compound & symmetry & method & result \\
\hline
Ba₂SrV₂O₈ & R-3m & r²SCAN & m* of holes parallel to the (001) plane 4.8 m_e; hole mass parallel to the c-axis 2.4 m_e \\
RbNaUCl₆ & P-31c & r2SCAN+U & m* of holes parallel to the (001) plane 41 m_e \\
Na₂CuP₂O₇ & P2₁/c & r²SCAN & a-axis hole effective mass 20 m_e \\
Fr5RbF6 & C2/m & r²SCAN & hole mass 2° off [10−1] 1.5 m_e; hole mass 2° off [101] 3.8 m_e; hole effective mass along b 3.9 m_e \\
Ac₅Nb₂O₁₂ & C2/m & r²SCAN & hole effective mass along b 5.2 m_e \\
Li3Co3MnO8 & C2/m & r2SCAN+U & hole band mass in a direction inclined at 8° to [100] 4.1 m_e; hole effective mass along b 5.6 m_e; hole effective mass at 8° from the c* axis 6.6 m_e \\
Bi₂ZnTiO₆ & I4mm & r²SCAN & m* of holes parallel to the (001) plane 1.5 m_e; hole mass parallel to the c-axis 11 m_e \\
Zn₃AsIBr₂ & Pm & r2SCAN+rVV10 & hole effective mass along b 0.16 m_e; mh* (2° from c) 1.7 m_e; hole eff. mass (2° from bc-plane normal) 2.9 m_e \\
LaCmO₂Br₂ & P4mm & r2SCAN+rVV10 & m* of holes parallel to the (001) plane 6.0 m_e; hole mass parallel to the c-axis 23 m_e \\
Rb₂S₅ & P2₁2₁2₁ & r2SCAN+rVV10 & a-axis hole effective mass 3.9 m_e; hole effective mass along b 4.9 m_e; hole mass parallel to the c-axis 34 m_e \\
SrSO₄ & I4₁/a & r²SCAN & m* of holes parallel to the (001) plane 4.2 m_e; hole mass parallel to the c-axis 4.7 m_e \\
KCdGeP₂ & P-1 & r2SCAN+rVV10 & hole effective mass at 15° from the c* axis 0.47 m_e; hole effective mass at 11° from the b axis 1.3 m_e; hole effective mass perpendicular to the bc plane 44 m_e \\
Ba5SeS4 & Immm & r2SCAN+rVV10 & hole effective mass along b 0.44 m_e; a-axis hole effective mass 2.0 m_e; hole mass parallel to the c-axis 2.3 m_e \\
CoMn₂TiO₆ & R3 & r2SCAN+U & m* of holes parallel to the (001) plane 1.6 m_e; hole mass parallel to the c-axis 1.4 m_e \\
LuYO₃ & Pnma & r²SCAN & hole effective mass along b 1.3 m_e; a-axis hole effective mass 1.4 m_e; hole mass parallel to the c-axis 2.2 m_e \\
Ba₂MgSnSe₅ & Cmc2₁ & r2SCAN+rVV10 & a-axis hole effective mass 1.4 m_e; hole mass parallel to the c-axis 1.6 m_e; hole effective mass along b 8.5 m_e \\